When zinc-blende aluminium nitride is calculated with PBEsol, with HSE06's band energies, the hole transport relaxation time τ_h is 20 fs, the mobility of holes along the most favourable axis, computed using full matrix elements is 26 cm² V⁻¹ s⁻¹, the abs(S) at n_h = 10¹⁸ cm⁻³ (same model) is 700 μV/K, the valence-band DOS mass m*_DOS based on HSE06 band energies is 7.01 m_e, the electron mobility weighted by the density-of-states effective mass to the power 3/2 is 390 cm² V⁻¹ s⁻¹ and the μ(m*_DOS/m_0)^(3/2) for holes is 480 cm² V⁻¹ s⁻¹.
When zinc-blende gallium mononitride is calculated with PBEsol, with HSE06's band energies, the hole transport relaxation time τ_h is 55 fs, the mobility of holes along the most favourable axis, computed using full matrix elements is 98 cm² V⁻¹ s⁻¹, the abs(S) at n_h = 10¹⁸ cm⁻³ (same model) is 580 μV/K, the valence-band DOS mass m*_DOS based on HSE06 band energies is 2.44 m_e, the electron mobility weighted by the density-of-states effective mass to the power 3/2 is 180 cm² V⁻¹ s⁻¹ and the μ(m*_DOS/m_0)^(3/2) for holes is 370 cm² V⁻¹ s⁻¹.